compound; space group; theory; result
tetragonal Mn2 Rh1 Si1; I-4m2; r2SCAN; "conventional cell volume 105.4 Å³; number of formula units Z 2"
tetragonal Au2 In2 La1; P4/nmm; r2SCAN; conventional cell volume (Z = 2) 242.3 Å³